Zn₃Cu₆As₄S₁₂ (R3, #146); DFT (r2SCAN) (remark: signs depend on the cell's orientation); piezoelectric strain constant d11 -0.2 pC/N; piezoelectric strain constant d14 0.3 pC/N; piezoelectric strain constant d15 -1.4 pC/N; piezoelectric strain constant d22 -0.7 pC/N; piezoelectric strain constant d31 -0.9 pC/N; piezoelectric strain constant d33 0.6 pC/N